* Ca11Al14O32 (C2), electrons: r2SCAN with spin–orbit coupling S (300 K, doping 1e+18 cm⁻³) -416 μV/K, S (300 K, doping 1e+19 cm⁻³) -224 μV/K, S (300 K, doping 1e+20 cm⁻³) -73 μV/K
* ordered Ta1.8Nb0.2O5 (I-4, #82): r²SCAN no 2.181, nc 2.114
* BaPtAsO6 (P312, #149): r²SCAN plasma energy 0.45 eV, Fermi velocity vF (rms) 1.03 ×10⁵ m/s, ρ0λ product 272 ×10⁻¹⁶ Ω m², lowest free-carrier plasma energy 0.25 eV, maximum plasma frequency 0.52 eV, resistivity scaling figure of merit ρλ for the best axis 210 ×10⁻¹⁶ Ω m²
* Ba2MgAs2 (Cmc2_1, #36): GGA-PBEsol formation energy per atom -1.06 eV/atom
* wadsleyite (Mg2SiO4), indium replacing silicon (In_{Si}), 1 in 4: HSE06 computed largest gap near EF 3.611 eV, computed gap between the highest occupied and lowest unoccupied levels 1.641 eV, total spin magnetic moment of the cell 1 μB, largest local magnetic moment (spin contribution) 0.756 μB [lab value: undoped Mg2SiO4 (forsterite, Pnma): band gap = 7.8 eV]
* (101) Mn3Co4Si surface (I4/mmm, #139): r²SCAN surface energy per unit area 2.68 J m-2
* Y2Pt5Zn5 (Pmmm, #47): r²SCAN spectral reflectance R(λ) at 450 nm 43 %, spectral reflectance R(λ) at 550 nm 58 %, spectral reflectance R(λ) at 633 nm 63 %, spectral reflectance R(λ) at 650 nm 65 %
* Fe2Pd4Pt3 (C2/m, #12): r²SCAN worst-axis resistivity scaling figure of merit ρ0 × λ 15.0 ×10⁻¹⁶ Ω m², spin polarization of the current 47 %
* C5H5CdCl3N4 (P2_1/c, #14): r2SCAN with spin–orbit coupling spin splitting ΔEVB 0.00 meV, valence-band spin-splitting coefficient α 0.00 eV Å, conduction-electron spin splitting 0.00 meV, conduction-band spin-splitting coefficient α 0.00 eV Å
* V4CrCo3 (P4/mmm), +2% biaxial strain in the (001) plane: mBEEF density of states N(E) averaged over approximately EF ± 0.2 eV 0.652 states/eV per atom, spin polarization ratio near the Fermi energy 64.98 %, largest local magnetic moment (spin contribution) 1.418 μB
* Li2PtP (R3m): r²SCAN Bader volume averaged over Li sites 3.6 Å³, Bader volume averaged over Pt sites 28.8 Å³, Bader volume averaged over P sites 22.8 Å³
* YPt2Au (I4/mmm): r²SCAN modulus of rigidity 62.2 GPa, Young modulus 165 GPa, Poisson coefficient 0.33, calculated density 15.5 g cm⁻³, B 158 GPa, Ranganathan–Ostoja-Starzewski anisotropy index 0.43
* TiNH (F-43m, #216): GGA-PBEsol (remark: doubtful) frequency of the lowest Γ-point optical mode (negative values denote imaginary frequencies) -166.0 cm-1
* Ag3CrO4F (P-43m, #215): r²SCAN Pugh's ductility index (B/G) 12.2, vl 3.77 km/s, sound velocity vT (shear mode) 1.03 km/s, average sound velocity 1.17 km/s, Debye temp. 144 K, minimal lattice thermal conductivity (k_min) 0.55 W/m-K
* CaZrGeO5 (P-1, #2): r²SCAN principal component of the electric field gradient at the calcium site 4.54 ×10²¹ V/m², EFG asymmetry (Ca) 0.68, absolute value of eQV_zz/h at the calcium nucleus 4.48 MHz, highest nuclear quadrupole resonance frequency of calcium 0.914 MHz, principal component of the electric field gradient at the germanium site 4.57 ×10²¹ V/m², EFG asymmetry (Ge) 0.90
* PuCdBiSb (Pmmm): HSE06 computed Eg 0.00 eV